Simulation summary

* indium molybdenum nitride InMoN2 (P-3m1): r2SCAN+rVV10 ΔHf -0.4 eV atom⁻¹
* ordered Mg0.5Zn0.5Zr (P4mm): PBEsol ΔHf -0.1 eV atom⁻¹
* SrZrTeO6 (P-31c): r²SCAN ΔHf -2.5 eV atom⁻¹
* calcium mercury cadmium fluoride CaHgCdF6 (P-6): r2SCAN+rVV10 ΔHf -2.8 eV atom⁻¹
* TiRu2 (P-6m2): PET-OMAD-S (machine-learned potential) ΔHf -0.1 eV atom⁻¹
* niobium indium zinc carbide Nb4InZnC2 (P-6m2): PBEsol ΔHf -0.5 eV atom⁻¹
* Pd0.746Au0.254 (Fm-3m), random solid solution: r²SCAN ΔHf 0.0 eV atom⁻¹
* BaIr5Si3 (Cmcm): r²SCAN ΔHf -0.6 eV atom⁻¹
* AcIr6Si4 (P-6m2): r²SCAN ΔHf -0.8 eV atom⁻¹
* potassium beryllium antimonide KBeSb (P-6m2): PBEsol ΔHf -0.2 eV atom⁻¹
* calcium lanthanum gallium oxide CaLaGa3O7 (P2_1): r²SCAN ΔHf -2.7 eV atom⁻¹
* Ba0.625Sr0.375Cu2O2 (I4_1/amd), random solid solution: r²SCAN ΔHf -1.5 eV atom⁻¹
* cadmium platinum iodide Cd2PtI8 (C2/m): r2SCAN+rVV10 ΔHf -0.4 eV atom⁻¹
* indium tin sulfide In14Sn5S26 (Cm): r²SCAN ΔHf -0.7 eV atom⁻¹
* sodium telluride Na2Te (Fm-3m): r2SCAN-L ΔHf -1.1 eV atom⁻¹; vs experimental value: formation enthalpy = -84 kcal/mol (298 K)
* MnGeOS (P4/nmm): r²SCAN ΔHf -0.9 eV atom⁻¹
* iridium indium antimonide IrInSb (F-43m): r²SCAN ΔHf -0.3 eV atom⁻¹
* Hf-Ti-Nb-Sn compound HfTiNbSn (P4mm): r²SCAN ΔHf -0.3 eV atom⁻¹
* PdCuOSe (P4/nmm): r²SCAN ΔHf -0.1 eV atom⁻¹
* CrPd2 (Pnma): r²SCAN ΔHf -0.2 eV atom⁻¹
* IrRhP (Fm-3m), random alloy: r²SCAN ΔHf -0.7 eV atom⁻¹
* Ba-Ir-Rh-Ga compound Ba2IrRh3Ga10 (Cm): HSE06 ΔHf -0.7 eV atom⁻¹
* Sr-Ni-In compound SrNi2In3 (Cmcm): r²SCAN ΔHf -0.3 eV atom⁻¹
* Ca-Sc-Pt-Al compound CaScPt2Al (I-4m2): r²SCAN ΔHf -1.1 eV atom⁻¹
* tungsten tantalum selenide WTaSe4 (Cmm2): rev-vdW-DF2 ΔHf -0.7 eV atom⁻¹
* Ta-V-Pd-Au compound Ta5VPdAu (Pm), (2,2) superlattice: PBEsol ΔHf -0.1 eV atom⁻¹
* ordered Hf0.5Ti0.5NBr (Pmm2): r2SCAN+rVV10 ΔHf -1.8 eV atom⁻¹
* LiHSe (R3m): PBEsol ΔHf -0.6 eV atom⁻¹
* Zr-Ru-Rh-Ga compound ZrRuRhGa (F-43m): WC ΔHf -0.8 eV atom⁻¹
* GeAs (I4mm): r²SCAN ΔHf 0.1 eV atom⁻¹
* La-Mg-Au-Al compound LaMg2Au4Al (R-3m): r²SCAN ΔHf -0.7 eV atom⁻¹
* anglesite (PbSO4): PET-OMat (a learned potential that was trained on PBE), at its own relaxed structure and not DFT's ΔHf -1.4 eV atom⁻¹; vs experimental value: formation enthalpy = -219.9 kcal/mol (BaSO4 type, 298 K)